DFT results

According to r²SCAN+rVV10, ZnSnBi2 (I-42d) has a bulk modulus B0 of 42 GPa.